B2 TlBr, structure relaxed with r2SCAN+rVV10 | RPA | formation enthalpy: -0.98 eV per atom [experiment: formation enthalpy -173.2 kJ/mol, or -0.8975 eV/atom (298.15 K)]
ordered SnSe0.5Te0.5 (Pmn2_1, no. 31) | HSE06 (remark: doubtful: it includes the strain energy of another functional's geometry) | formation enthalpy: -0.34 eV per atom